Calculated properties

tetragonal MgPd₅Se (P4/mmm, No. 123) | DFT (r2SCAN) | crystal density: 9.44 g/cm³ | energy relative to competing phases: -13 meV atom⁻¹ | cohesive energy of the solid: 3.97 eV atom⁻¹ | DOS at the Fermi level: 0.35 per eV per atom
L12 LuAl3 (Pm-3m) | DFT (r2SCAN) | crystal density: 5.91 g/cm³ | energy relative to competing phases: -42 meV atom⁻¹ | cohesive energy of the solid: 4.23 eV atom⁻¹ | DOS at the Fermi level: 0.28 per eV per atom
tetragonal NaIr₂P₂ (I4/mmm, No. 139) | DFT (r2SCAN) | crystal density: 8.53 g/cm³ | cohesive energy of the solid: 5.05 eV atom⁻¹ | DOS at the Fermi level: 0.22 per eV per atom
orthorhombic ordered Ba₀.₅Ca₀.₅TiO₃ (Amm2, No. 38) | DFT (r2SCAN) | crystal density: 4.82 g/cm³ | energy relative to competing phases: 31 meV atom⁻¹ | cohesive energy of the solid: 6.45 eV atom⁻¹
LiBiZrF8 (I-4) | BEEF-vdW | crystal density: 4.95 g/cm³
orthorhombic LiMn₂F₅ (Cmcm, No. 63) | r2SCAN+U | crystal density: 3.25 g/cm³ | energy relative to competing phases: 52 meV atom⁻¹
orthorhombic CsCuZrS₃ (Cmcm, No. 63) | DFT (r2SCAN) | crystal density: 4.40 g/cm³ | energy relative to competing phases: -99 meV atom⁻¹ | cohesive energy of the solid: 4.69 eV atom⁻¹
orthorhombic YIrGa₄ (Pmma, No. 51) | DFT (r2SCAN) | crystal density: 8.67 g/cm³ | energy relative to competing phases: 97 meV atom⁻¹ | cohesive energy of the solid: 4.38 eV atom⁻¹ | DOS at the Fermi level: 0.28 per eV per atom
Li3AlH6 (R-3) | DFT-PBE | crystal density: 1.02 g/cm³ | energy relative to competing phases: -23 meV atom⁻¹ | cohesive energy of the solid: 2.46 eV atom⁻¹ [experiment: density 1.02 g/cm³]
rhombohedral NbNi₂Be (R3̄m, No. 166) | DFT (r2SCAN) | crystal density: 7.91 g/cm³ | energy relative to competing phases: 44 meV atom⁻¹ | cohesive energy of the solid: 5.18 eV atom⁻¹ | DOS at the Fermi level: 0.78 per eV per atom
Tl2Pt3S4 (C2/m) | r2SCAN+rVV10 | crystal density: 9.33 g/cm³ | cohesive energy of the solid: 4.35 eV atom⁻¹
rhombohedral GdZnON (R3̄m, No. 166) | r2SCAN+rVV10 | crystal density: 8.04 g/cm³ | energy relative to competing phases: 31 meV atom⁻¹ | cohesive energy of the solid: 5.28 eV atom⁻¹
cubic Sr₃PbSe₄ (Pm3̄m, No. 221) | DFT-PBEsol | crystal density: 5.538 g/cm³ | average distance from each atom to its closest neighbor: 3.088 angstrom | unit-cell edge length a: 6.177 angstrom | mean Sr–neighbor distance (6 nearest neighbors): 3.088 angstrom | mean Pb–neighbor distance (6 nearest neighbors): 3.088 angstrom
monoclinic vanadium monoxide (P2/c, No. 13) | r2SCAN+U | crystal density: 5.56 g/cm³ | energy relative to competing phases: 32 meV atom⁻¹ [experiment: VO (Fm-3m): density 5.76 g/cm³ (288 to 298 K)]
tetragonal plutonium (I4/mmm, No. 139) | DFT-PBE | crystal density: 17.43 g/cm³ | cohesive energy of the solid: 3.24 eV atom⁻¹ | DOS at the Fermi level: 3.60 per eV per atom [experiment: density 16 g/cm³ (δ'); Pu (P21/m): cohesive energy 84.1 kcal/mol (atomization enthalpy at 298 K)]
monoclinic YNbN₂I₂ (P2₁/m, No. 11) | r2SCAN+D4 | crystal density: 5.09 g/cm³